First-principles data

DFT-r2SCAN gives Y6SnAs3S2 (space group C2/m) an average Bader volume of Y of 15.9 Å³, an average Bader volume of Sn of 38.7 Å³, an average Bader volume of As of 33.4 Å³ and an average Bader volume of S of 29.9 Å³.
DFT-r2SCAN predicts that SrAu6Ge3 (space group R3) has an average Bader volume of Sr of 18.8 Å³, an average Bader volume of Au of 24.2 Å³ and an average Bader volume of Ge of 17.1 Å³.
DFT-r2SCAN gives Y6Rh2Ge (space group Immm) an average Bader volume of Y of 21.0 Å³, an average Bader volume of Rh of 31.4 Å³ and an average Bader volume of Ge of 39.7 Å³.
DFT-r2SCAN predicts that ScCuSi (space group P21/m) has an average Bader volume of Sc of 10.9 Å³, an average Bader volume of Cu of 14.8 Å³ and an average Bader volume of Si of 20.7 Å³.
DFT-r2SCAN predicts that Rh4PdB2 (space group Ima2) has an average Bader volume of Rh of 14.5 Å³, an average Bader volume of Pd of 15.0 Å³ and an average Bader volume of B of 6.0 Å³.
DFT-r2SCAN gives Mg3Au4Al (space group P4/mmm) an average Bader volume of Mg of 5.6 Å³, an average Bader volume of Au of 27.9 Å³ and an average Bader volume of Al of 8.3 Å³.
DFT-r2SCAN predicts that Sc2Pt2Ga (space group C2/c) has an average Bader volume of Sc of 11.1 Å³, an average Bader volume of Pt of 24.9 Å³ and an average Bader volume of Ga of 17.8 Å³.
DFT-r2SCAN gives Y2Rh4Ga5 (space group Fmmm) an average Bader volume of Y of 16.3 Å³, an average Bader volume of Rh of 21.2 Å³ and an average Bader volume of Ga of 15.7 Å³.
DFT-r2SCAN predicts that CaMg4Au2 (space group P42/mnm) has an average Bader volume of Ca of 15.8 Å³, an average Bader volume of Mg of 9.0 Å³ and an average Bader volume of Au of 50.8 Å³.
DFT-r2SCAN predicts that MgV5Ru6 (space group Immm) has an average Bader volume of Mg of 4.6 Å³, an average Bader volume of V of 9.4 Å³ and an average Bader volume of Ru of 18.4 Å³.
r2SCAN+U gives Ba4U3O10 (space group C2) an average Bader volume of Ba of 25.9 Å³, an average Bader volume of U of 16.5 Å³ and an average Bader volume of O of 16.0 Å³.
DFT-r2SCAN predicts that Sr2PtSn6 (space group Amm2) has an average Bader volume of Sr of 20.4 Å³, an average Bader volume of Pt of 27.8 Å³ and an average Bader volume of Sn of 32.0 Å³.
r2SCAN+rVV10 gives Li3PaTi2Te6 (space group C2/m) an average Bader volume of Li of 4.1 Å³, an average Bader volume of Pa of 22.2 Å³, an average Bader volume of Ti of 12.8 Å³ and an average Bader volume of Te of 40.8 Å³.
DFT-r2SCAN gives LiPbPO4 (space group Pna21) an average Bader volume of Li of 3.0 Å³, an average Bader volume of Pb of 22.7 Å³, an average Bader volume of P of 2.8 Å³ and an average Bader volume of O of 15.9 Å³.
DFT-r2SCAN predicts that Y3Co3Ni (space group Cmcm) has an average Bader volume of Y of 16.7 Å³, an average Bader volume of Co of 20.1 Å³ and an average Bader volume of Ni of 19.1 Å³.
r2SCAN+U+rVV10 gives LiCr3Cl8 (space group R-3m) an average Bader volume of Li of 3.5 Å³, an average Bader volume of Cr of 10.3 Å³ and an average Bader volume of Cl of 27.5 Å³.
r2SCAN+rVV10 predicts that HgZnSeS (space group R3m) has an average Bader volume of Hg of 24.9 Å³, an average Bader volume of Zn of 14.5 Å³, an average Bader volume of Se of 31.0 Å³ and an average Bader volume of S of 25.3 Å³.
DFT-r2SCAN predicts that Sr2PdAgN (space group P4/mmm) has an average Bader volume of Sr of 19.2 Å³, an average Bader volume of Pd of 25.6 Å³, an average Bader volume of Ag of 34.4 Å³ and an average Bader volume of N of 14.1 Å³.
DFT-r2SCAN predicts that Sc4InAlN2 (space group P-6m2) has an average Bader volume of Sc of 10.9 Å³, an average Bader volume of In of 30.9 Å³, an average Bader volume of Al of 28.9 Å³ and an average Bader volume of N of 14.8 Å³.
DFT-r2SCAN predicts that Nd3NS3 (space group Pnma) has an average Bader volume of Nd of 19.2 Å³, an average Bader volume of N of 16.3 Å³ and an average Bader volume of S of 29.7 Å³.
DFT-r2SCAN gives ReCoB (space group Pnma) an average Bader volume of Re of 13.1 Å³, an average Bader volume of Co of 8.9 Å³ and an average Bader volume of B of 7.3 Å³.
DFT-r2SCAN predicts that La3Mg2Pd3 (space group P63/mcm) has an average Bader volume of La of 26.0 Å³, an average Bader volume of Mg of 8.1 Å³ and an average Bader volume of Pd of 32.9 Å³.
DFT-r2SCAN gives FeNi2Pd9 (space group P4/mmm) an average Bader volume of Fe of 10.6 Å³, an average Bader volume of Ni of 11.2 Å³ and an average Bader volume of Pd of 15.2 Å³.
DFT-r2SCAN predicts that Sr2NiGe3 (space group Pmm2) has an average Bader volume of Sr of 19.8 Å³, an average Bader volume of Ni of 20.7 Å³ and an average Bader volume of Ge of 27.1 Å³.
r2SCAN+rVV10 predicts that SrZrBi3 (space group Pbcm) has an average Bader volume of Sr of 21.1 Å³, an average Bader volume of Zr of 17.3 Å³ and an average Bader volume of Bi of 39.8 Å³.
DFT-r2SCAN predicts that KCoZnH6 (space group P312) has an average Bader volume of K of 21.7 Å³, an average Bader volume of Co of 11.4 Å³, an average Bader volume of Zn of 12.5 Å³ and an average Bader volume of H of 8.2 Å³.
DFT-r2SCAN predicts that Ge2ON2 (space group Cmc21) has an average Bader volume of Ge of 8.5 Å³, an average Bader volume of O of 18.6 Å³ and an average Bader volume of N of 16.5 Å³.
r2SCAN+U gives Ba2CeCrO6 (space group I4/mmm) an average Bader volume of Ba of 22.2 Å³, an average Bader volume of Ce of 14.7 Å³, an average Bader volume of Cr of 6.8 Å³ and an average Bader volume of O of 13.0 Å³.
DFT-r2SCAN predicts that Mg2VO3(PO4) (space group Cm) has an average Bader volume of Mg of 5.0 Å³, an average Bader volume of V of 6.9 Å³, an average Bader volume of P of 2.7 Å³ and an average Bader volume of O of 15.0 Å³.
DFT-r2SCAN gives Pt2AuAl (space group P4/mmm) an average Bader volume of Pt of 19.9 Å³, an average Bader volume of Au of 17.2 Å³ and an average Bader volume of Al of 4.3 Å³.
DFT-r2SCAN gives BaSr3Pd (space group Pm-3m) an average Bader volume of Ba of 57.5 Å³, an average Bader volume of Sr of 34.0 Å³ and an average Bader volume of Pd of 61.2 Å³.
DFT-r2SCAN predicts that YZn2Ga (space group P63/mmc) has an average Bader volume of Y of 16.2 Å³, an average Bader volume of Zn of 18.2 Å³ and an average Bader volume of Ga of 21.2 Å³.